First-principles data

UBa3TlS6 [R-3c, no. 167], evaluated at temperature T = 300 K | r²SCAN+rVV10 | cubic forces at classical thermal displacements percent of harmonic: 18 | four phonon percent of heat carrying phonons scattering: 7 | tunnelling percent of conductivity: 17
wurtzite AlN [P63mc, no. 186], Ag_i migration, q=+1 | HSE06 | migration barrier (within the (0 0 1) plane): 0.90 eV
LiSb3O8 [P21/c] | r²SCAN | shear modulus: 83 GPa | Young's modulus: 208 GPa
Sr3Mg2Cu2As4 [P-3m1] | r²SCAN | calculated band gap: 0.59 eV
zircon-type SmAsO4, evaluated at temperature T = 600 K | r²SCAN | lattice thermal conductivity: 5.3 W/(m K) | isotopically pure lattice thermal conductivity: 5.4 W/(m K) | lattice thermal conductivity in 100 nm grains: 4.2 W/(m K) | lattice thermal diffusivity: 2.0 mm²/s | isochoric heat capacity: 2.73 MJ/(m³ K) | heat capacity weighted anharmonic linewidth percent of frequency: 3.0
Ru2Mg3Y2 [C2/m, no. 12] | r²SCAN (remark: metallic, and in good metals electrons carry most of the heat) | bulk over shear modulus: 2.68 | longitudinal sound speed: 4.43 km/s | transverse sound speed: 2.21 km/s | mean sound speed: 2.48 km/s | Debye temperature: 264 K | minimum lattice thermal conductivity: 0.63 W/(m K)
ZnPdCaSr [R3m, no. 160] | r²SCAN+rVV10 | quadrupole coupling size (Ca): 0.227 MHz | highest NQR line (Ca): 0.049 MHz | field gradient Vzz (Pd): 5.25 ×10²¹ V/m² | field gradient's asymmetry (Pd): 0.00 | quadrupole coupling size (Pd): 83.8 MHz | highest NQR line (Pd): 25.1 MHz
Co3Sc4Sb4 [Pm, no. 6] | r²SCAN | electrons per atom (filled shells, Sc 3d): 2.0 | band centre from the Fermi level (filled shells, Sc 3d): -2.20 eV | electrons per atom (filled shells, Co 3d): 8.0 | band centre from the Fermi level (filled shells, Co 3d): -2.00 eV | electrons per atom (filled shells, Sb 5s): 1.5 | band centre from the Fermi level (filled shells, Sb 5s): -10.26 eV
AlSiTe3 [P-31m, no. 162] | r²SCAN+rVV10 shifted to the HSE06 gap | calculated onset above band gap: 0.40 eV | onset of direct absorption at 10 per μm: 2.42 eV | direct absorption at 589 nm: 1.3 per μm | efficiency of an ideal solar cell 0.5 μm thick by direct absorption: 16.9 %
monoclinic ZrO2, Mg_i migration, q=+2 | RPA+ on r²SCAN's orbitals (remark: this method missed its lab check) | migration barrier (in all three dimensions): 2.60 eV
PbFCl-type LaSF, hole carriers | HSE06 + spin-orbit coupling | highest power factor over relaxation time (with a coefficient of at least 100 microvolt per K, 300 K): 11 ×10¹⁰ W/(m K² s)
Pt6MnSc [P4/mmm, no. 123] | GGA-PBEsol | plasma energy (carriers by spin, majority): 3.8 eV | states at Fermi level (carriers by spin, majority): 0.49 per eV per atom | electron phonon coupling lambda (carriers by spin, majority): 0.34 | transport electron phonon coupling (carriers by spin, majority): 0.35 | plasma energy (carriers by spin, minority): 3.3 eV | states at Fermi level (carriers by spin, minority): 0.33 per eV per atom
BiAgBa [P63/mmc, no. 194] | r²SCAN+rVV10 | sunlight absorbed by an opaque piece: 56 % | daylight through a 10 nm film: 20 % | width of hyperbolic range: 0.00 eV | mean interband ε2 from 800 to 2500 nm: 6.0
TlBiF6 [R-3] | GGA-PBEsol | energy of formation: -1.91 eV per atom
Zn4P6N12Te [I-43m, no. 217] | r²SCAN | highest mode slope: 5.8 cm-1/GPa | highest mode Gruneisen parameter: 0.85 | least Gruneisen parameter of modes from 50 cm-1: -0.22 | bulk modulus: 167 GPa
ScPTe [Pmm2, no. 25] | r²SCAN+rVV10 | absorption of a small sphere in water (400 to 700 nm): 10 μm²/μm³ | absorption of a small sphere in water (700 to 1350 nm): 3.5 μm²/μm³